Sn2Be2AsP3 (001) in #5, half a layer of As termination above Sn, from the bulk band edges; HSE06; surface ionization energy: 5.02 eV
Sc2Mg12N3 in R-3m; r²SCAN; calculated density: 2.23 g/cc; formation energy ΔEcp relative to the most competing phases: 23 meV atom⁻¹; energy of cohesion: 3.15 eV/atom; electronic density of states at the Fermi level N(EF): 0.24 per eV per atom
Y3RhIr2ZnSn2 in Amm2, 119Sn Mössbauer spectrum; r²SCAN; isomer shift (IS) at the Sn site relative to CaSnO3 or SnO2: 1.68 mm/s; quadrupole splitting ΔEQ of Sn: 0.24 mm/s; principal component of the electric field gradient at the tin site: -2.90 ×10²¹ V/m²; electric field gradient asymmetry η at the tin nucleus: 0.18
Al4AuPt in #123; r²SCAN; nearest-neighbour Pt–Al distance: 2.55 Å; nearest-neighbour Au–Al distance: 2.61 Å